YCo3ZnB (P6/mmm, no. 191) by DFT-r2SCAN -> formation energy from the elements -0.28 eV/atom
ordered CdSe0.75Te0.25 (Pmm2, no. 25) by WC (remark: doubtful: it includes the strain energy of another functional's geometry) -> formation energy from the elements -0.50 eV/atom